Computed values

Q: What does DFT (r2SCAN) give for orthorhombic K2ZnH4 (potassium tetrahydridozincate) (Pnma)?
A: The vibrational entropy at 50 K is 20.3 J/(mol K), the vibrational entropy at 100 K is 56.7 J/(mol K), the vibrational entropy at 200 K is 112.0 J/(mol K), the vibrational entropy at 298 K is 152.6 J/(mol K), the vibrational entropy at 600 K is 242.2 J/(mol K) and the vibrational entropy at 1000 K is 319.9 J/(mol K).

Task: estimate the DFT (r2SCAN) result for Pd4Au3Bi (I4/mmm).
Answer: convex hull distance ΔE<sub>hull</sub> 15 meV/atom, cohesive energy E<sub>c</sub> 3.78 eV atom⁻¹, DOS(E<sub>F</sub>) 0.38 per eV per atom, band value of the electronic specific heat coefficient 7.12 mJ/(mol K²), ρ 14.82 g/cm3 and formation energy per atom including spin-orbit coupling -0.128 eV atom⁻¹

Task: estimate the PBEsol+DMFT result for L12 Ni<sub>3</sub>Pt (#221) (-1% biaxial strain in the (111) plane).
Answer: electronic heat capacity coefficient 36.188 mJ/(mol K²)

Q: What does DFT (r2SCAN) give for B2 TlLa?
A: The C<sub>V</sub> at 50 K is 36.2 J/(mol K), the C<sub>V</sub> at 100 K is 45.6 J/(mol K), the C<sub>V</sub> at 200 K is 48.8 J/(mol K), the C<sub>V</sub> at 298 K is 49.4 J/(mol K), the C<sub>V</sub> at 600 K is 49.8 J/(mol K) and the C<sub>V</sub> at 1000 K is 49.8 J/(mol K).

Q: What does DFT (r2SCAN) give for orthorhombic Ga<sub>2</sub>Ni<sub>2</sub>Ca<sub>3</sub> (#57)?
A: The convex hull distance ΔE<sub>hull</sub> is 0.0 meV/atom, the cohesive energy E<sub>c</sub> is 3.45 eV atom⁻¹, the DOS(E<sub>F</sub>) is 0.53 per eV per atom, the band value of the electronic specific heat coefficient is 8.68 mJ/(mol K²) and the ρ is 4.27 g/cm3.

Task: estimate the r2SCAN+rVV10 result for trigonal GaInSeS (#164).
Answer: C<sub>V</sub> at 50 K 32.8 J/(mol K), C<sub>V</sub> at 100 K 61.2 J/(mol K), C<sub>V</sub> at 200 K 85.6 J/(mol K), C<sub>V</sub> at 298 K 92.8 J/(mol K), C<sub>V</sub> at 600 K 98.0 J/(mol K) and C<sub>V</sub> at 1000 K 99.2 J/(mol K)

Q: What does PBEsol+DMFT give for cubic PdS<sub>2</sub> (at 4 GPa)?
A: The electronic heat capacity coefficient is 4.332 mJ/(mol K²).

Task: estimate the r2SCAN, quasi-harmonic to first order, at constant pressure, with the electrons' part, if any result for orthorhombic ScLaSe<sub>3</sub> (#62).
Answer: C<sub>p</sub>(300 K) from r2SCAN 121.5 J/(mol K)

Task: estimate the harmonic phonons in HSE06 (as a correction to r2SCAN's) result for orthorhombic SnZrO<sub>4</sub> (#65).
Answer: S<sub>vib</sub> (298 K, HSE06) 106.8 J/(mol K), lattice heat capacity at 298 K from HSE06 harmonic phonons 112.8 J/(mol K), upper-to-lower edge frequency ratio of the lowest phonon band gap (HSE06, 1 if no gap) 1, HSE06 highest zone-center phonon frequency without the non-analytical correction 775 cm⁻¹, largest imaginary phonon frequency (HSE06, given as negative, 0 if none) 0 cm⁻¹ and minimum Γ-point optical mode frequency with the HSE06 hybrid functional (imaginary modes negative) 134 cm⁻¹

Task: estimate the DFT (r2SCAN) result for orthorhombic GaCa<sub>2</sub>Si<sub>3</sub> (#69).
Answer: convex hull distance ΔE<sub>hull</sub> 48 meV/atom, cohesive energy E<sub>c</sub> 3.94 eV atom⁻¹, DOS(E<sub>F</sub>) 0.43 per eV per atom, band value of the electronic specific heat coefficient 6.12 mJ/(mol K²) and ρ 3.12 g/cm3

Q: What does DFT (r2SCAN) give for trigonal Pt<sub>2</sub>PuBaAs<sub>2</sub> (#164)?
A: The convex hull distance ΔE<sub>hull</sub> is 0.0 meV/atom, the cohesive energy E<sub>c</sub> is 4.92 eV atom⁻¹, the DOS(E<sub>F</sub>) is 0.95 per eV per atom, the band value of the electronic specific heat coefficient is 13.44 mJ/(mol K²), the ρ is 10.92 g/cm3 and the formation energy per atom including spin-orbit coupling is -1.167 eV atom⁻¹.

Q: What does DFT (r2SCAN) give for ZrTi2Ni2Pd2As4 (Pm)?
A: The convex hull distance ΔE<sub>hull</sub> is 34 meV/atom, the cohesive energy E<sub>c</sub> is 4.79 eV atom⁻¹, the DOS(E<sub>F</sub>) is 0.18 per eV per atom, the band value of the electronic specific heat coefficient is 4.6 mJ/(mol K²) and the ρ is 7.67 g/cm3.

Q: What does DFT (r2SCAN) give for orthorhombic Rh<sub>2</sub>SrH<sub>7</sub> (#65)?
A: The convex hull distance ΔE<sub>hull</sub> is 14 meV/atom, the cohesive energy E<sub>c</sub> is 3.27 eV atom⁻¹, the DOS(E<sub>F</sub>) is 0.07 per eV per atom, the band value of the electronic specific heat coefficient is 1.8 mJ/(mol K²) and the ρ is 5.66 g/cm3.

Task: estimate the DFT (r2SCAN) result for hexagonal Ca<sub>5</sub>Si<sub>7</sub> (#189).
Answer: convex hull distance ΔE<sub>hull</sub> 27 meV/atom, cohesive energy E<sub>c</sub> 4.09 eV atom⁻¹, DOS(E<sub>F</sub>) 0.25 per eV per atom, band value of the electronic specific heat coefficient 7.0 mJ/(mol K²) and ρ 2.45 g/cm3

Task: estimate the DFT (r2SCAN) result for monoclinic SnPd<sub>8</sub>Ge<sub>2</sub> (#12).
Answer: convex hull distance ΔE<sub>hull</sub> 34 meV/atom, cohesive energy E<sub>c</sub> 4.44 eV atom⁻¹, DOS(E<sub>F</sub>) 0.37 per eV per atom, band value of the electronic specific heat coefficient 9.7 mJ/(mol K²), ρ 10.78 g/cm3 and formation energy per atom including spin-orbit coupling -0.453 eV atom⁻¹

Task: estimate the DFT (r2SCAN) result for monoclinic Ir<sub>2</sub>Mg<sub>2</sub>Ge (#15).
Answer: convex hull distance ΔE<sub>hull</sub> 5 meV/atom, cohesive energy E<sub>c</sub> 4.78 eV atom⁻¹, DOS(E<sub>F</sub>) 0.15 per eV per atom, band value of the electronic specific heat coefficient 1.80 mJ/(mol K²), ρ 9.53 g/cm3 and formation energy per atom including spin-orbit coupling -0.458 eV atom⁻¹

Task: estimate the DFT (r2SCAN) result for orthorhombic RhBaAs<sub>2</sub> (#63).
Answer: convex hull distance ΔE<sub>hull</sub> 50 meV/atom, cohesive energy E<sub>c</sub> 4.23 eV atom⁻¹, DOS(E<sub>F</sub>) 0.45 per eV per atom, band value of the electronic specific heat coefficient 4.20 mJ/(mol K²) and ρ 7.08 g/cm3

Task: estimate the PBEsol+DMFT result for cubic GaNiPtRh (#216) (+1.5% biaxial strain in the (110) plane).
Answer: electronic heat capacity coefficient 30.936 mJ/(mol K²)

Task: estimate the r2SCAN, harmonic, at constant volume result for tetragonal Ni<sub>13</sub>Fe<sub>3</sub> (#123).
Answer: constant-volume heat capacity at 298 K (r2SCAN, harmonic approximation) 365 J/(mol K)

Task: estimate the DFT (r2SCAN) result for Cr4SnS8 (F-43m).
Answer: vibrational entropy at 50 K 21 J/(mol K), vibrational entropy at 100 K 82 J/(mol K), vibrational entropy at 200 K 218 J/(mol K), vibrational entropy at 298 K 325 J/(mol K), vibrational entropy at 600 K 537 J/(mol K) and vibrational entropy at 1000 K 699 J/(mol K)

Q: What does r2SCAN+rVV10 give for amorphous HfO<sub>2</sub>-Nb<sub>2</sub>O<sub>5</sub> (molar ratio 71:29) (remark: a learned potential made the glass)?
A: The S<sub>vib</sub> at T = 300 K is 2.37 k_B per atom and the ZPVE is 70.0 meV/atom.

Q: What does PBEsol+DMFT give for a (110)-oriented tetragonal Zn<sub>4</sub>VTi surface (#123) (5.8 Å film)?
A: The electronic heat capacity coefficient is 16.020 mJ/(mol K²).

Q: What does DFT (r2SCAN) give for rhombohedral Al<sub>2</sub>Au<sub>4</sub>CuSr (#166)?
A: The convex hull distance ΔE<sub>hull</sub> is 89 meV/atom, the cohesive energy E<sub>c</sub> is 3.78 eV atom⁻¹, the DOS(E<sub>F</sub>) is 0.34 per eV per atom, the band value of the electronic specific heat coefficient is 6.48 mJ/(mol K²), the ρ is 10.63 g/cm3 and the formation energy per atom including spin-orbit coupling is -0.475 eV atom⁻¹.

Task: estimate the DFT (r2SCAN) result for tetragonal Al<sub>12</sub>PdCa<sub>2</sub> (#125).
Answer: convex hull distance ΔE<sub>hull</sub> 39 meV/atom, cohesive energy E<sub>c</sub> 3.69 eV atom⁻¹, DOS(E<sub>F</sub>) 0.30 per eV per atom, band value of the electronic specific heat coefficient 10.5 mJ/(mol K²) and ρ 2.88 g/cm3

Task: estimate the PBEsol+DMFT result for MoVPt2Te8 (P2).
Answer: electronic heat capacity coefficient 17.51 mJ/(mol K²)

Task: estimate the DFT (PBEsol) result for orthorhombic IrB<sub>2</sub> (#59).
Answer: lowest Γ-point phonon frequency excluding acoustic modes (imaginary reported as negative) 68.90 cm⁻¹, orientation-averaged linear thermal expansion coefficient α<sub>L</sub>(300 K) 4.973 ppm/°C, Grüneisen parameter at 300 K 1.394, molar heat capacity at constant pressure and 300 K 52.83 J/(mol K) and S(298.15 K) 57.48 J/(mol K)

Task: estimate the a learned potential, harmonic, on a structure that the potential relaxed and DFT didn't result for trigonal CrYTeO<sub>6</sub> (#149).
Answer: upper edge divided by lower edge of the lowest-frequency gap in the phonon spectrum computed with a machine-learning force field (1 without a gap) 1.19, MLIP zero-point energy E<sub>ZPE</sub> 76.6 meV/atom and vibrational entropy at 298 K from a machine-learning potential 144.9 J/(mol K)

Task: estimate the PBEsol+DMFT result for monoclinic MoV<sub>2</sub>Te<sub>6</sub> (#12).
Answer: electronic heat capacity coefficient 6.795 mJ/(mol K²)

Task: estimate the PBEsol+DMFT result for a (110)-oriented cubic AlCuCoRu surface (#216) (6.1 Å film).
Answer: electronic heat capacity coefficient 34.084 mJ/(mol K²)

Q: What does DFT (r2SCAN) give for orthorhombic Zn<sub>5</sub>Co<sub>5</sub>Sc<sub>2</sub> (#47)?
A: The convex hull distance ΔE<sub>hull</sub> is 94 meV/atom, the cohesive energy E<sub>c</sub> is 3.38 eV atom⁻¹, the DOS(E<sub>F</sub>) is 0.50 per eV per atom, the band value of the electronic specific heat coefficient is 14.2 mJ/(mol K²) and the ρ is 6.95 g/cm3.

Task: estimate the DFT (PBEsol) result for trigonal ordered Hg<sub>0.5</sub>Mg<sub>0.5</sub>S (#156).
Answer: lowest Γ-point phonon frequency excluding acoustic modes (imaginary reported as negative) 44.96 cm⁻¹, orientation-averaged linear thermal expansion coefficient α<sub>L</sub>(300 K) 2.486 ppm/°C, linear thermal expansion coefficient perpendicular to the c axis at 300 K 3.094 ppm/°C, α<sub>c</sub> at 300 K 1.269 ppm/°C, Grüneisen parameter at 300 K 0.277 and molar heat capacity at constant pressure and 300 K 45.56 J/(mol K)

Task: estimate the a learned potential, harmonic, on a structure that the potential relaxed and DFT didn't result for monoclinic Be<sub>4</sub>Li<sub>7</sub>NaF<sub>16</sub> (#10) (element: Li).
Answer: upper edge divided by lower edge of the lowest-frequency gap in the phonon spectrum computed with a machine-learning force field (1 without a gap) 1.14, MLIP zero-point energy E<sub>ZPE</sub> 70.8 meV/atom, vibrational entropy at 298 K from a machine-learning potential 515 J/(mol K), Li phonon band center (MLIP) 355 cm⁻¹ and √⟨u²⟩ per Cartesian direction for Li at T = 298 K (machine-learned force field) 0.139 Å